DFT results

crystal & symmetry & functional & remark & result \\
\hline
Ca3CdO4 & Cmmm & DFT (r2SCAN) & - & mean electronic relative permittivity 3.887; long-wavelength refractive index (mean over directions) 1.972 \\
CsNaMg₂P₂ & P4mm & DFT (r2SCAN) & - & mean electronic relative permittivity 5.642; long-wavelength refractive index (mean over directions) 2.375 \\
SrScInSnO6 & R3 & SOGGA & - & mean electronic relative permittivity 4.457; long-wavelength refractive index (mean over directions) 2.111; birefringence (extraordinary less ordinary index) -0.075 \\
Rb₂ZnSnTe₄ & I-42m & DFT-PBEsol & doubtful & mean electronic relative permittivity 8.135; long-wavelength refractive index (mean over directions) 2.852 \\
Cd₂Zn₂STe₃ & P3m1 & HLE16 & doubtful & mean electronic relative permittivity 5.831; long-wavelength refractive index (mean over directions) 2.415 \\
CsRbTeF₆ & P3 & PBEsol+D3(BJ) & - & mean electronic relative permittivity 2.459; long-wavelength refractive index (mean over directions) 1.568; birefringence (extraordinary less ordinary index) -0.055 \\